Computed values

Q: What does PBEsol give for SnTe2 (space group Fd-3m)?
A: The volume of the conventional unit cell is 1456 Å³ and the number of formula units Z is 16.

Task: estimate the BEEF-vdW result for Sc3CoPt2 (space group P4/mmm).
Answer: volume of the conventional unit cell (6 atoms) 104.1 Å³

Q: What does PET-OMAD-S+D3(BJ) (machine-learned potential) give for TlMgAlI2Br4 (space group C2)?
A: The volume of the conventional unit cell is 558.8 Å³ and the number of formula units Z is 2.

Task: estimate the r2SCAN+U result for NdNiB5O10 (space group P21/c).
Answer: unit cell volume 620.8 Å³ and number of atoms in the cell 68

Task: estimate the r2SCAN result for NbNO5 (space group P4/nmm).
Answer: conventional cell volume 150.0 Å³, number of formula units Z 2 and volume per atom 10.71 Å³

Task: estimate the PET-OMat-S (machine-learned potential) result for FeN (space group I4/mmm).
Answer: unit-cell volume (Z = 2) 32.84 Å³ and volume per atom 8.209 Å³

Q: What does EAM (force field) give for ZrMo (space group Pm-3m)?
A: The unit cell volume is 37.17 Å³ and the number of atoms in the cell is 2.

Q: What does r2SCAN give for CsGdCdS3 (space group Cmcm)?
A: The unit-cell volume is 707.5 Å³ and the number of formula units Z is 4.

Task: estimate the LDA result for delta-WN (space group P-6m2).
Answer: cell volume V (Z = 1) 19.73 Å³

Task: estimate the CHGNet 0.3.0 (machine-learned potential) result for Zn5Se3STe (space group Cm).
Answer: cell volume V 481.6 Å³, number of atoms in the cell 20 and volume per atom 24.08 Å³

Task: estimate the PBEsol result for Y5Ag (space group P4/mmm).
Answer: cell volume V (Z = 1) 170.4 Å³

Q: What does PET-OMat-S (machine-learned potential) give for Ru3Co2 (space group I4/mmm)?
A: The conventional cell volume (Z = 2) is 126.7 Å³ and the volume per atom is 12.67 Å³.

Task: estimate the GAM result for K5PtAgO2 (space group P4/mmm).
Answer: unit-cell volume 279.9 Å³ and number of atoms in the cell 9

Task: estimate the r2SCAN0 result for BaMn2P2 (space group I4/mmm).
Answer: volume of the conventional unit cell (10 atoms) 225.7 Å³

Task: estimate the r2SCAN result for Ho2Rh6B (space group Fm-3m).
Answer: volume of the unit cell (36 atoms) 537.1 Å³

Q: What does PET-OMat-S (machine-learned potential) give for Mg2HgTe3 (space group Imm2)?
A: The cell volume is 423.3 Å³, the number of formula units Z is 2 and the volume per atom is 35.27 Å³.